First-principles data

Cs2LiTaS4 (space group Fddd, No. 70) by r²SCAN → total spin moment 0.00 μB per formula unit
MgO (space group Fm-3m, No. 225) by HSE → net magnetic moment 0.00 μB per formula unit
Sc2Tc (space group I4/mmm, No. 139) by r²SCAN → magnetic moment 0.00 μB/formula unit
TiAsTe (space group Immm, No. 71) by r²SCAN → net magnetic moment 0.00 μB per formula unit
Os3Al2Ge2Si (space group P-4n2, No. 118) by HSE → magnetic moment 0.00 μB/formula unit
DyRu2BP (space group Cmcm, No. 63) by GGA-PBEsol (remark: another spin order may be lower) → total magnetic moment 4.87 μB per formula unit
Ni9CdIn2 (space group P-3m1, No. 164) by r²SCAN (remark: another spin order may be lower) → magnetic moment 3.27 μB per formula unit
MnRuSi (space group Cm, No. 8) by GGA-PBEsol → total magnetic moment per formula unit 0.00 μB
LiTa3Os4 (space group P4/mmm, No. 123) by r²SCAN → net moment per formula unit 0.00 μB
Ag3NSeO3 (space group R3c) by HSE → net magnetic moment per formula unit 0.00 μB
Mn3AlC2 (space group P6_3/mmc, No. 194) by r²SCAN → net magnetic moment per formula unit 0.00 μB
RhC4N2H4Br2 (space group Cmmm, No. 65) by rVV10 (remark: another spin order may be lower) → total magnetic moment 0.93 μB/formula unit
Rb2NaSbCl6 (space group I4/m) by r²SCAN+rVV10 → net moment 0.00 μB/formula unit
NbW2SeS4Cl (space group R3m) by r²SCAN+rVV10 → total spin moment 0.00 μB per formula unit
BaCaZn2O4 (space group P2_1/c, No. 14) by r²SCAN → net moment per formula unit 0.00 μB
SrBe4O5 (space group Pmn2_1, No. 31) by r²SCAN → net magnetic moment per formula unit 0.00 μB